First-principles data

| crystal | symmetry | case | theory | remark | result |
|---|---|---|---|---|---|
| BN(110) [F-43m]/InSb(110) [F-43m] stack | - | - | r²SCAN+rVV10 with HSE06 band edges | - | valence band offset E_v(film) − E_v(substrate) -2.67 eV; conduction band offset E_c(film) − E_c(substrate) 3.03 eV |
| Eu2 O7 Sb1 Ti1 | Ima2, no. 46 | - | r2SCAN | - | absolute value of the nuclear quadrupole coupling constant of antimony 95.5 MHz; highest nuclear quadrupole resonance frequency of antimony 28.4 MHz |
| Ag4Zn3In intermetallic | Immm, no. 71 | - | r2SCAN | metallic, and in good metals electrons carry most of the heat | Pugh's ductility index (B/G) 4.26; longitudinal wave speed c_L 3.60 km/s; transverse elastic wave velocity v_t 1.52 km/s; mean sound velocity v_m 1.72 km/s; Debye temperature 200 K; κ_L,min 0.56 W/(m K) |
| Cu1 O4 Se1 | P21/m, no. 11 | 300 K | r2SCAN | - | ω at 50% κ_ph accumulation 64 cm-1; ω at 90% κ_ph accumulation 224 cm-1 |
| nickel manganese oxide (NiMn2O6) | P42/mnm, no. 136 | - | r²SCAN+U | - | magnetic moment 0.00 μB/atom |
| Cd2Ag3 intermetallic | Immm, no. 71 | -4.5% strain along the [001] axis, no transverse cell relaxation | PET-OMat-S (machine-learned potential) | without LO-TO splitting | highest-frequency Γ mode without LO–TO splitting 149 cm-1 |
| Co3Pt5 intermetallic | P4/mmm, no. 123 | - | r2SCAN | - | color coordinate L* 86; a* coordinate in CIELAB color space 0.00; b* coordinate in CIELAB colour space 3; metric chroma C*_ab 3 |
| AgAu4Zn8 intermetallic | Pmm2, no. 25 | - | r2SCAN | - | Re(ε) at 633 nm -17; ε_2 at 633 nm 20 |
| calcium zinc titanium oxide (CaZnTi2O6) | C2/c, no. 15 | - | r2SCAN | - | energy above the ground-state hull 58 meV/atom; cohesive energy 5.99 eV per atom; volumetric mass density 3.61 g/cc |
| As1 Cu1 Ga2 Se2 | I-4m2, no. 119 | 600 K | r2SCAN | - | phonon thermal conductivity 4.2 W/(m K); lattice thermal conductivity without isotope scattering 4.3 W/(m K); lattice thermal conductivity at a grain size of 100 nm 2.5 W/(m K); thermal diffusivity of the lattice 2.3 mm²/s; volumetric specific heat at constant volume 1.84 MJ/(m³ K); anharmonic phonon line width in % of frequency (heat-capacity-weighted average) 3.7 |
| Y6Rh5Ga intermetallic | Immm, no. 71 | - | r2SCAN | - | average atomic basin volume of yttrium from Bader analysis 14.9 Å3; average atomic basin volume of rhodium from Bader analysis 26.3 Å3; average atomic basin volume of gallium from Bader analysis 24.2 Å3 |
| lead zirconium oxide (PbZrO4) | I41/a, no. 88 | - | DD-RSH-CAM with spin-orbit coupling | - | calculated VBM–CBM gap 3.55 eV |
| Nb | Fddd | - | r2SCAN | - | mean Bader charge on niobium atoms 0.00 e |
| bismuth magnesium oxide (Bi4MgO8) | P1, no. 1 | - | r2SCAN | - | Frohlich constant for electrons 2.14; electron polaron binding energy E_p 110 meV; electron polaron mass 1.3 mₑ; mean LO phonon frequency ω_LO 50 meV |
| Mn2Pd2Au | C2/m | - | r²SCAN with spin–orbit coupling | - | orbital magnetic moment of palladium with spins along the b axis 0.002 Bohr magnetons; orbital magnetic moment of gold with spins along the b axis 0.003 Bohr magnetons |
| Ti3Pt5 intermetallic | Ibam, no. 72 | paired Pt-on-Ti and Ti-on-Pt antisites, charge: 0 | r2SCAN | - | energy required to interchange two atoms on nearby lattice sites 1.56 eV |